| Formula | Space group | Functional | Result |
|---|---|---|---|
| WMo3O12 | Cm | LDA | cell volume (32 atoms) 381.4 Å³ |
| AuAt | #216 | PET-MAD-S 1.6 (machine-learned potential) | unit cell volume (8 atoms) 296.3 Å³ |